DFT results

- monoclinic Li₂ErSbS₄ [#10]: r²SCAN shifted to the HSE06 gap refractive index at 589 nm (nearly perpendicular to the bc plane) 2.90, refractive index at 589 nm (along b) 3.18, refractive index at 589 nm (at 7° from c) 3.20
- C4H5O4NS [P-1]: r²SCAN+rVV10 shifted to the HSE06 gap refractive index at 589 nm (at 34° from a) 1.56, refractive index at 589 nm (nearly perpendicular to the ab plane) 1.71, refractive index at 589 nm (at 22° from b) 1.93
- rhombohedral Sb₂Se₂S [#160]: r²SCAN+rVV10 shifted to the HSE06 gap refractive index at 589 nm (across c) 6.10, refractive index at 589 nm (along c) 4.97
- monoclinic PuNb₂O₈ [#12]: r²SCAN shifted to the HSE06 gap refractive index at 589 nm (along b) 2.16, refractive index at 589 nm (at 49° from a) 2.20, refractive index at 589 nm (at 36° from c) 2.39
- orthorhombic Li₂(OH)I [#62]: r²SCAN shifted to the HSE06 gap refractive index at 589 nm (along a) 1.69, refractive index at 589 nm (along b) 1.69, refractive index at 589 nm (along c) 1.74
- Ac2CdTcO6 [C2/m]: r²SCAN shifted to the HSE06 gap refractive index at 589 nm (at 39° from b) 2.20, refractive index at 589 nm (at 41° from a) 2.20, refractive index at 589 nm (at 17° from c) 2.23
- rhombohedral K₂Mg(CO₃)₂ [#166]: r²SCAN shifted to the HSE06 gap refractive index at 589 nm (across c) 1.65, refractive index at 589 nm (along c) 1.49
- orthorhombic EuAl₂S₄ [#66]: r²SCAN shifted to the HSE06 gap refractive index at 589 nm (along a) 2.12, refractive index at 589 nm (along b) 2.09, refractive index at 589 nm (along c) 2.09
- triclinic AgCdCl₆ [#2]: r²SCAN+rVV10 shifted to the HSE06 gap refractive index at 589 nm (at 12° from c) 0.96, refractive index at 589 nm (at 48° from a) 1.80, refractive index at 589 nm (at 43° from a) 1.84
- triclinic LiCrMo₂O₈ [#2]: r²SCAN+U shifted to the HSE06 gap refractive index at 589 nm (at 59° from b) 2.10, refractive index at 589 nm (at 34° from a) 2.12, refractive index at 589 nm (at 23° from c) 2.15
- Cs2Y2NpS6 [C2/m]: r²SCAN+rVV10 shifted to the HSE06 gap refractive index at 589 nm (perpendicular to the ab plane) 2.05, refractive index at 589 nm (at 3° from a) 2.19, refractive index at 589 nm (nearly perpendicular to the ac plane) 2.20
- monoclinic UP₂O₈I [#12]: r²SCAN shifted to the HSE06 gap refractive index at 589 nm (at 34° from c) 1.80, refractive index at 589 nm (along b) 1.84, refractive index at 589 nm (at 49° from a) 2.12
- monoclinic Na₃Cd₂FeO₆ [#12]: r²SCAN+U shifted to the HSE06 gap refractive index at 589 nm (perpendicular to the ab plane) 2.55, refractive index at 589 nm (along a) 3.00, refractive index at 589 nm (along b) 3.24
- MnInO3 [P-1]: r²SCAN+U shifted to the HSE06 gap refractive index at 589 nm (at 63° from a) 2.03, refractive index at 589 nm (at 17° from c) 2.25, refractive index at 589 nm (at 32° from b) 2.30
- triclinic CoH₁₀As₄O₁₆ [#2]: r²SCAN+U+rVV10 shifted to the HSE06 gap refractive index at 589 nm (at 43° from c) 1.64, refractive index at 589 nm (at 28° from b) 1.69, refractive index at 589 nm (at 33° from a) 1.71
- tetragonal TbBi₂O₄I [#123]: r²SCAN shifted to the HSE06 gap refractive index at 589 nm (across c) 2.60, refractive index at 589 nm (along c) 2.48
- monoclinic CuOsBr₆ [#12]: r²SCAN+rVV10 shifted to the HSE06 gap refractive index at 589 nm (along b) 1.82, refractive index at 589 nm (perpendicular to the bc plane) 3.33, refractive index at 589 nm (along c) 3.60
- NaCaMgFeSi4O12 [C2]: r²SCAN+U shifted to the HSE06 gap refractive index at 589 nm (at 19° from c) 1.70, refractive index at 589 nm (along b) 1.72, refractive index at 589 nm (at 36° from a) 1.74
- monoclinic SrAlVO₅ [#15]: r²SCAN shifted to the HSE06 gap refractive index at 589 nm (at 34° from c) 1.96, refractive index at 589 nm (at 55° from a) 2.04, refractive index at 589 nm (along b) 2.09
- monoclinic CdTa(BF₄)F₆ [#14]: r²SCAN shifted to the HSE06 gap refractive index at 589 nm (at 12° from a) 1.48, refractive index at 589 nm (at 16° from c) 1.49, refractive index at 589 nm (along b) 1.50
- Na2Co(H2P2O7)2·4H2O [P21/m]: r²SCAN+U+rVV10 shifted to the HSE06 gap refractive index at 589 nm (perpendicular to the bc plane) 1.51, refractive index at 589 nm (along c) 1.54, refractive index at 589 nm (along b) 1.55
- trigonal CsKGeF₆ [#149]: r²SCAN shifted to the HSE06 gap refractive index at 589 nm (across c) 1.37, refractive index at 589 nm (along c) 1.36
- monoclinic Li₃CoMnO₅ [#12]: r²SCAN+U shifted to the HSE06 gap refractive index at 589 nm (nearly perpendicular to the ab plane) 2.16, refractive index at 589 nm (along b) 2.36, refractive index at 589 nm (at 8° from a) 2.39
- monoclinic Al₂Se₅ [#12]: r²SCAN+rVV10 shifted to the HSE06 gap refractive index at 589 nm (at 57° from a) 2.43, refractive index at 589 nm (at 20° from c) 3.43, refractive index at 589 nm (along b) 4.02